{"compound": "TiSn7O16", "space_group": "Immm", "method": "Boltzmann equation in r2SCAN", "lattice thermal conductivity anisotropy ratio κ_max/κ_min at room temperature (BTE, r2SCAN)": 1.14, "lattice contribution to the thermal conductivity along the least conducting axis at room temperature, calculated by solving the BTE with the r²SCAN functional [W m-1 K-1]": 21.74, "average frequency-normalised phonon linewidth at room temperature (Boltzmann transport, r2SCAN) [%]": 1.00, "mean phonon thermal conductivity at room temperature calculated with the r2SCAN functional [W m-1 K-1]": 23.5}